Simulation summary

[MACE-MPA-0 (machine-learned potential)] Co5Al6 [Immm]: cell volume V (22 atoms) = 272.9 Å³
[r2SCAN] Pb2CuF6 [Cmce]: cell volume V (36 atoms) = 492.5 Å³
[SevenNet-0 (machine-learned potential)] GaAlBAs3 [P3m1]: cell volume (Z = 1) = 120.0 Å³
[PBEsol] CrBO4 [I-4]: cell volume V (12 atoms) = 151.3 Å³
[SevenNet-0+D3(BJ) (machine-learned potential)] Zn2SnSiO6 [R3]: cell volume V (hexagonal axes) = 311.2 Å³, number of formula units Z = 3, volume per atom = 10.38 Å³
[PBEsol] PtNiSi [F-43m]: volume of the conventional unit cell = 164.4 Å³, number of formula units Z = 4
[r2SCAN] CeTh3O8 [Pm-3m]: cell volume V = 172.2 Å³, number of atoms in the cell = 12
[PET-OMat-S (machine-learned potential)] Cs8BaPbBr12 [R-3]: unit cell volume (hexagonal axes) = 3097 Å³, number of formula units Z = 3
[r2SCAN+D3(BJ)-ATM] Sr6S5Se [C2/m]: volume of the conventional unit cell (Z = 2) = 665.6 Å³, volume per atom = 27.73 Å³
[optB88-vdW] B2 TiRh [Pm-3m]: unit cell volume (Z = 1) = 29.85 Å³
[r2SCAN] ordered Hf0.5Ti0.5VO4 [P1]: cell volume (12 atoms) = 125.9 Å³
[r2SCAN+U] FeOF [P2_1]: volume of the unit cell (18 atoms) = 199.4 Å³, volume per atom = 11.08 Å³
[r2SCAN] GaAlTe2 [P-6m2]: unit cell volume (8 atoms) = 258.4 Å³
[r2SCAN] YScGe [R3m]: cell volume (hexagonal axes, 9 atoms) = 246.2 Å³, volume per atom = 27.35 Å³
[r2SCAN] Ca7Zr4VO16 [Cm]: unit cell volume (Z = 2) = 727.4 Å³
[GAM] Ni2SSe [P-4m2] (remark: doubtful: it relaxed to a cell whose proportions differ from the given one's by over 8%): volume of the unit cell = 72.50 Å³, number of formula units Z = 1
[r2SCAN] B1 ZnO: unit cell volume = 77.68 Å³, number of formula units Z = 4
[r2SCAN] Bi8TiF6 [P2_1/m]: unit cell volume = 792.6 Å³, number of formula units Z = 2, volume per atom = 26.42 Å³
[r2SCAN] InP: unit cell volume (8 atoms) = 205.8 Å³, volume per atom = 25.72 Å³
[r2SCAN] RhPdPt [P3m1]: unit cell volume = 44.19 Å³, number of formula units Z = 1
[vdW-DF3-opt2] Bi2MnTe4 [R-3m]: conventional cell volume (hexagonal axes) = 658.1 Å³, number of formula units Z = 3, volume per atom = 31.34 Å³
[HSE06] HfVO4 [P2/c]: volume of the unit cell (12 atoms) = 122.5 Å³
[r2SCAN] Pt6BeAl [Fm-3m]: conventional cell volume = 457.9 Å³, number of atoms in the cell = 32, volume per atom = 14.31 Å³
[r2SCAN] Ni8SiP2 [Immm]: unit cell volume = 235.2 Å³, number of formula units Z = 2, volume per atom = 10.69 Å³
[r2SCAN] Ba2MoSnAs4 [Pnma]: conventional cell volume = 1033 Å³, number of formula units Z = 4
[PET-OMat-S (machine-learned potential)] RbNbN2 [R-3m]: unit cell volume (hexagonal axes) = 179.6 Å³, number of atoms in the cell = 12
[r2SCAN] LaRu2Ga2 [I4/mmm]: unit cell volume (10 atoms) = 188.2 Å³, volume per atom = 18.82 Å³
[r2SCAN+SOC] TaWAu8 [Cmmm]: unit cell volume = 341.9 Å³, number of formula units Z = 2
[MACE-MPA-0+D3(BJ) (machine-learned potential)] KIrTe2 [P63/mmc]: volume of the conventional unit cell (Z = 2) = 217.3 Å³
[r2SCAN] Ti2TaNi6Pt3 [Pmm2]: conventional cell volume = 155.4 Å³, number of atoms in the cell = 12
[PBEsol] CoNiCu2 [R-3m]: volume of the conventional unit cell (hexagonal axes, Z = 3) = 129.9 Å³, volume per atom = 10.83 Å³
[r2SCAN] GdGa18B5N24 [P1]: unit cell volume = 507.8 Å³, number of atoms in the cell = 48